Q: What does r2SCAN give for Hf6RuRh5 intermetallic (Cmmm, no. 65)?
A: The average atomic basin volume of hafnium from Bader analysis is 13.2 Å³, the average atomic basin volume of ruthenium from Bader analysis is 21.3 Å³ and the average atomic basin volume of rhodium from Bader analysis is 21.0 Å³.